DFT results

formula, symmetry, method, result
monoclinic In3 N3 Sc4 Zr2, No. 15, DFT-r2SCAN, volume of the unit cell (48 atoms) 829.4 Å³
tetragonal Ba2 Bi1 Nb1 O6, No. 123, PET-MAD-S 1.6 (machine-learned potential), unit cell volume (10 atoms) 156.9 Å³
rhombohedral Ca2 Mn1 Ni1 O6, No. 146, r2SCAN+U, volume of the unit cell (hexagonal axes) 340.8 Å³; number of formula units Z 3; volume per atom 11.36 Å³
orthorhombic Nb3 Pt2 W3, No. 25, DFT-PBEsol, unit cell volume 129.1 Å³; number of atoms in the cell 8; volume per atom 16.14 Å³
monoclinic S4 Th1 Tl4, No. 12, r2SCAN+rVV10, unit cell volume 513.7 Å³; number of formula units Z 2; volume per atom 28.54 Å³
rhombohedral Sb1 Sc1 Se2 Te1, No. 160, r2SCAN+D3(BJ), "conventional cell volume (hexagonal axes, 15 atoms) 406.8 Å³; volume per atom 27.12 Å³"
NbSi3C4, P3m1, DFT-PBEsol, volume of the unit cell (Z = 1) 90.18 Å³; volume per atom 11.27 Å³
orthorhombic Cs1 Na1 O3 Pb1, No. 63, DFT-r2SCAN, conventional cell volume 441.4 Å³; number of formula units Z 4; volume per atom 18.39 Å³
trigonal Mn5 W4, No. 164, PET-OMat-S (machine-learned potential), volume of the unit cell 120.7 Å³; number of formula units Z 1
trigonal Mg3 S2 Te1, No. 156, DFT (LDA), cell volume (Z = 1) 149.8 Å³; volume per atom 24.96 Å³
Heusler NbRu2Al, -, optB88-vdW, unit cell volume 238.9 Å³; number of atoms in the cell 16
trigonal I2 Se1 Y2, No. 164, r2SCAN+rVV10, unit cell volume (5 atoms) 156.3 Å³; volume per atom 31.27 Å³